DFT results

Task: estimate the r2SCAN+U result for CoBO3 (space group R-3c) (at 300 K).
Answer: cubic anharmonicity of the forces at classical thermal amplitudes as a percentage of the harmonic term 12, four-phonon scattering as a percentage of all scattering of heat-carrying phonons 2 and percentage of κ<sub>lat</sub> carried by phonon coherences 0.00